At the r²SCAN with HSE06 band edges level, interstitial H in RbLiMoO4 in Cc shows an emission FWHM at 300 K for hole capture in charge state 0 of 0.76 eV.
At the r²SCAN, without spin-orbit coupling, over all directions level, phoenicochroite (Pb2CrO5) shows an average electron effective mass of 2.03 m₀.
According to PBEsol, Sr2Au2ZnSi5 in Amm2 (+0.5% uniaxial strain along [100]) has a lowest zone-centre optic mode frequency (negative when imaginary) of 69.49 cm⁻¹.
At the r2SCAN level, PdAuZn2 in P4/mmm shows a Pd-4d N(E_F) per eV per Pd atom of 0.20, an Au-5d N(E_F) per eV per Au atom of 0.065 and a Zn-3d N(E_F) per eV per Zn atom of 0.006.